tetragonal AlRu3Ta2 in P4/mmm, #123, (101) face, t_film = 8.8 Å
functional: AM05
remark: doubtful: it includes the strain energy of another functional's geometry
specific surface energy: 3.4 J m-2

monoclinic Mo2V7 in C2/m, #12, (100) face, t_film = 13.5 Å
functional: PET-OMAD-S (machine-learned potential)
specific surface energy: 3.0 J m-2